First-principles data

As measured, unstrained SiC (3C, F-43m) has a hole mass of 0.45 m_e. With RPBE, we obtain for 3C-SiC [F-43m] (+4.5% biaxial strain in the (110) plane) a reciprocal of the direction-averaged inverse hole effective mass of 0.487 m₀, a ΔE vs. the undeformed cell of 65.39 meV per atom and an avg. in-plane stress (+ = tension) of 20.27 GPa.
Calculations on monoclinic K4P3I3 [Cm] with rev-vdW-DF2 (remark: doubtful) yield a reciprocal of the direction-averaged inverse hole effective mass of 0.882 m₀.
Calculations on tetragonal In2AlP3 [I-4m2] with PBE+D3(BJ) yield a reciprocal of the direction-averaged inverse hole effective mass of 0.212 m₀.
With PBEsol, we obtain for rhombohedral NaNbN2 [R-3m] (remark: doubtful) a reciprocal of the direction-averaged inverse hole effective mass of 0.313 m₀.